- Cs4ZnH6 (cesium zinc hydride) (space group No. 8): r2SCAN+SOC valence spin splitting 24 meV, conduction spin splitting 9 meV
- C17H17N3 (space group P-1): r2SCAN+SOC valence spin splitting 0.00 meV, valence spin splitting coefficient α 0.00 eV Å, conduction spin splitting 0.00 meV, conduction spin splitting coefficient α 0.00 eV Å
- Y2Sc4C3S3 (space group C2/c): r2SCAN+SOC valence spin splitting 0.00 meV, valence spin splitting coefficient α 0.00 eV Å, conduction spin splitting 0.00 meV, conduction spin splitting coefficient α 0.00 eV Å
- RbK2InCl6 (space group R3): r2SCAN+SOC valence spin splitting 18 meV, valence spin splitting coefficient α 0.08 eV Å, conduction spin splitting 0.00 meV
- Na2Mg2(C2O4)3·2H2O (space group P21/c): r2SCAN+SOC valence spin splitting 0.00 meV, valence spin splitting coefficient α 0.00 eV Å, conduction spin splitting 0.00 meV, conduction spin splitting coefficient α 0.00 eV Å
- Cu2MgSn3S8 (copper magnesium tin sulfide) (space group No. 166): r2SCAN+SOC valence spin splitting 0.00 meV, valence spin splitting coefficient α 0.00 eV Å, conduction spin splitting 0.00 meV, conduction spin splitting coefficient α 0.00 eV Å
- TlPb2InBr6 (thallium lead indium bromide) (space group No. 146): r2SCAN+SOC valence spin splitting 0.00 meV, valence spin splitting coefficient α 0.06 eV Å, conduction spin splitting 370 meV, conduction spin splitting coefficient α 1.8 eV Å
- Sn3PS4F3 (space group No. 146): r2SCAN+SOC valence spin splitting 31 meV, conduction spin splitting 7 meV, conduction spin splitting coefficient α 0.10 eV Å
- NaGaGe2O6 (space group No. 15): r2SCAN+SOC valence spin splitting 0.00 meV, valence spin splitting coefficient α 0.00 eV Å, conduction spin splitting 0.00 meV, conduction spin splitting coefficient α 0.00 eV Å
- NaCa2InF8 (sodium calcium indium fluoride) (space group No. 47): r2SCAN+SOC valence spin splitting 0.00 meV, valence spin splitting coefficient α 0.00 eV Å, conduction spin splitting 0.00 meV, conduction spin splitting coefficient α 0.00 eV Å
- 2H delafossite silver cobalt oxide: r2SCAN+SOC valence spin splitting 0.00 meV, valence spin splitting coefficient α 0.00 eV Å, conduction spin splitting 0.00 meV, conduction spin splitting coefficient α 0.00 eV Å
- Rb2SeI4 (space group No. 139): r2SCAN+SOC valence spin splitting 0.00 meV, valence spin splitting coefficient α 0.00 eV Å, conduction spin splitting 0.00 meV, conduction spin splitting coefficient α 0.00 eV Å
- LiAgS4O14 (space group No. 2): r2SCAN+SOC valence spin splitting 0.00 meV, valence spin splitting coefficient α 0.00 eV Å, conduction spin splitting 0.00 meV, conduction spin splitting coefficient α 0.00 eV Å
- C14H18N4O2 (space group No. 2): r2SCAN+SOC valence spin splitting 0.00 meV, valence spin splitting coefficient α 0.00 eV Å, conduction spin splitting 0.00 meV, conduction spin splitting coefficient α 0.00 eV Å
- CsNaLiSb (cesium sodium lithium antimonide) (space group No. 11): r2SCAN+SOC valence spin splitting 0.00 meV, valence spin splitting coefficient α 0.00 eV Å, conduction spin splitting 0.00 meV, conduction spin splitting coefficient α 0.00 eV Å
- Cs2PbS2 (cesium lead sulfide) (space group No. 14): r2SCAN+SOC valence spin splitting 0.00 meV, valence spin splitting coefficient α 0.00 eV Å, conduction spin splitting 0.00 meV, conduction spin splitting coefficient α 0.00 eV Å
- Rb2CaP4O12 (space group No. 82): r2SCAN+SOC valence spin splitting 10 meV, conduction spin splitting 0.00 meV
- RbCuHfSe3 (space group P21/m): r2SCAN+SOC valence spin splitting 0.00 meV, valence spin splitting coefficient α 0.00 eV Å, conduction spin splitting 0.00 meV, conduction spin splitting coefficient α 0.00 eV Å
- RbY(SeO3)Cl2 (space group No. 2): r2SCAN+SOC valence spin splitting 0.00 meV, valence spin splitting coefficient α 0.00 eV Å, conduction spin splitting 0.00 meV, conduction spin splitting coefficient α 0.00 eV Å
- Ba3Ta2Se8 (barium tantalum selenide) (space group No. 3): r2SCAN+SOC valence spin splitting 0.00 meV, valence spin splitting coefficient α 0.08 eV Å, conduction spin splitting 6 meV, conduction spin splitting coefficient α 0.22 eV Å
- Cs4Rb3NaF8 (space group R-3m): r2SCAN+SOC valence spin splitting 0.00 meV, valence spin splitting coefficient α 0.00 eV Å, conduction spin splitting 0.00 meV, conduction spin splitting coefficient α 0.00 eV Å
- NaZnZr2F11 (space group C2/m): r2SCAN+SOC valence spin splitting 0.00 meV, valence spin splitting coefficient α 0.00 eV Å, conduction spin splitting 0.00 meV, conduction spin splitting coefficient α 0.00 eV Å
- Nb2OF8 (space group No. 13): r2SCAN+SOC valence spin splitting 0.00 meV, valence spin splitting coefficient α 0.00 eV Å, conduction spin splitting 0.00 meV, conduction spin splitting coefficient α 0.00 eV Å
- AuS2Br (space group No. 20): r2SCAN+SOC valence spin splitting 0.00 meV, valence spin splitting coefficient α 0.08 eV Å, conduction spin splitting 13 meV, conduction spin splitting coefficient α 0.32 eV Å